First-principles data

monoclinic Mg3Pd4Ga7 (C2/m, monoclinic) by DFT (r2SCAN) -> hyperbolic window width 0.00 eV, mean interband ε″ (800–2500 nm) 35
tetragonal CsZn4Bi2As (P4/mmm, tetragonal) by hybrid DFT (HSE06) (remark: doubtful: it includes the strain energy of another functional's geometry) -> heat of formation -0.19 eV/atom
orthorhombic HfNb5 (Cmmm, orthorhombic) by DFT (r2SCAN) -> volume 18.6 Å³ per atom
BaSrMgSi2O7 (P21) by DFT (r2SCAN) (remark: signs depend on the cell's orientation) -> Pockels tensor component r43 (electronic part) -0.12 pm/V, Pockels tensor component r32 (electronic part) -0.12 pm/V, Pockels tensor component r63 (electronic part) 0.05 pm/V, Pockels tensor component r52 (electronic part) 0.05 pm/V, Pockels tensor component r41 (electronic part) 0.05 pm/V, Pockels tensor component r22 (electronic part) 0.14 pm/V
orthorhombic TiNb2V2B6 (Cmmm, orthorhombic) by DFT (r2SCAN) -> incompressibility 272 GPa
a-Te47Ge21As18Se14 by r²SCAN+rVV10 (remark: a learned potential made the glass; this method failed its lab check; its conductivities tend to be low) -> harmonic (Allen-Feldman) thermal conductivity at 100 K 0.122 W/mK, harmonic (Allen-Feldman) thermal conductivity at 150 K 0.127 W/mK, harmonic (Allen-Feldman) thermal conductivity at 200 K 0.129 W/mK, harmonic (Allen-Feldman) thermal conductivity at 250 K 0.130 W/mK, harmonic (Allen-Feldman) thermal conductivity at 400 K 0.131 W/mK, harmonic (Allen-Feldman) thermal conductivity at 500 K 0.131 W/mK
tetragonal Ta2MnAu9 (P4/mmm, tetragonal) by N12 -> calculated E_gap 0.00 eV
AgRhF4 (P21/c), electrons by r²SCAN with spin–orbit coupling (remark: The undoped crystal's own electrons and holes change the coefficient by 10 μV/K or more up to 10¹⁸ per cm³ at 600 K and up to 10¹⁹ at 900 K, and the second set's often at heavier doping and lower temperature too. Those values hang on the gap, and on giving electrons and holes the same relaxation time. r2SCAN usually makes a gap too narrow. HSE06 gives these bands a gap of 2.27 eV) -> S at carrier concentration 1e+18 cm⁻³ and T = 600 K -704 uV/K, S at carrier concentration 1e+19 cm⁻³ and T = 600 K -566 uV/K, S at carrier concentration 1e+20 cm⁻³ and T = 600 K -369 uV/K, S at carrier concentration 1e+21 cm⁻³ and T = 600 K -176 uV/K
amorphous Al38Nb30Mg18Hf14 oxide by r²SCAN+rVV10 (remark: a learned potential made the glass) -> high-frequency dielectric constant ε_∞ 3.66, static dielectric constant 13.3
monoclinic BiSeBr (P21/m, monoclinic), applied [010]–[100] shear of +1.12% by r²SCAN+D3(BJ) -> frequency of the lowest Γ-point optical mode (negative values denote imaginary frequencies) 29.37 1/cm
rhombohedral Rb2Sn2O3 (R-3m, rhombohedral) by r²SCAN with spin–orbit coupling -> undoped conductivity σ divided by scattering time τ at 600 K 9.4e-06 ×10¹⁸ per Ω m s, undoped conductivity σ divided by scattering time τ at 900 K 0.0011 ×10¹⁸ per Ω m s
orthorhombic La7AsN5 (Cmcm, orthorhombic) by DFT (r2SCAN) -> D(E_F) 0.28 per eV per atom
SbP5O14 (Pnma), F on O's site, site 4c at 0.47 0.25 0.17, in the growth that favours it most by r²SCAN with HSE06 band edges (remark: further charges may be stable) -> formation energy at the VBM for charge state +1 -2.72 eV, formation energy at the VBM for charge state 0 2.02 eV, formation energy at the VBM for charge state -1 4.86 eV
trigonal ordered Cs1.5Li0.5CoBr4 (P-3m1, trigonal) by r²SCAN+U+rVV10 shifted to the HSE06 gap -> direct-transition absorption onset at α = 1 × 10⁴ cm⁻¹ 4.23 eV, calculated absorption edge offset above E_g 0.17 eV, direct-transition absorption onset at α = 10 × 10⁴ cm⁻¹ 4.43 eV, optical absorption coefficient for vertical transitions at a wavelength of 589 nm 0.00 per μm, limiting efficiency of a 0.5-micrometre-thick solar cell based on the direct absorption spectrum 0.0 %
monoclinic CsCaCuCl4 (P21/m, monoclinic) by DFT (r2SCAN) -> electronic band gap at the r2SCAN level without SOC 3.30 eV
orthorhombic MnFe14Ir (Cmmm, orthorhombic) by DFT (r2SCAN) -> ρλ along the worst axis 13.0 ×10⁻¹⁶ Ω m², spin polarization of the current 54 %
monoclinic CaMgAl2Si2N6 (Pc, monoclinic) by hybrid DFT (HSE06) -> calculated E_gap 5.17 eV
rhombohedral SrCoF6 (R-3m, rhombohedral), uniaxial ε_[1-100] = +2.25%, ε_⊥ = 0 by DFT (r2SCAN) (remark: without LO-TO splitting) -> highest phonon wavenumber at q = 0 (without LO–TO splitting) 576 1/cm
trigonal In5AlAs4Sb2 (P3m1, trigonal) by DFT (r2SCAN) -> calculated density 5.335 g/cm^3, ⟨d_NN⟩ 2.640 Å, length of lattice vector a 4.373 Å, length of lattice vector c 21.51 Å, average Al-site bond length (4 nearest neighbors) 2.573 Å
AgIn3Sb2Te2 (P-4m2), electrons by r²SCAN with spin–orbit coupling (remark: The undoped crystal's own electrons and holes change the coefficient by 10 μV/K or more up to 10¹⁸ per cm³ at 600 K and up to 10¹⁹ at 900 K, and the second set's often at heavier doping and lower temperature too. Those values hang on the gap, and on giving electrons and holes the same relaxation time. r2SCAN usually makes a gap too narrow. HSE06 gives these bands a gap of 0.27 eV) -> highest power factor normalised by the relaxation time at 300 K 2.9 ×10¹⁰ W/(m K² s), highest power factor normalised by the relaxation time at 600 K 11 ×10¹⁰ W/(m K² s), highest power factor normalised by the relaxation time at 900 K 24 ×10¹⁰ W/(m K² s)
tetragonal Pt4Cu3Sb (I4/mmm, tetragonal) by DFT (r2SCAN) -> second-order elastic constant C11 275 GPa, second-order elastic constant C12 162 GPa, second-order elastic constant C13 180 GPa, second-order elastic constant C33 236 GPa, second-order elastic constant C44 71.0 GPa, second-order elastic constant C66 83.4 GPa
triclinic Rb2Li2GeO4 (P-1, triclinic) by DFT (r2SCAN) -> ε_inf 2.74, ε_ion 5.77, n 1.65, double refraction 0.026, below-bandgap Fresnel reflectance 0.061, optical polarizability 11.8 Å³ per formula unit
trigonal InMoO4 (P-3m1, trigonal) by r²SCAN+U -> E_hull 157 meV atom⁻¹, calculated density 4.20 g/cm^3
rhombohedral Li8CeO6 (R-3, rhombohedral), at T = 300 K by DFT (r2SCAN) -> phonon frequency below which 50% of the heat is carried for a grain size of 100 nm 73 1/cm, phonon frequency below which 90% of the heat is carried for a grain size of 100 nm 223 1/cm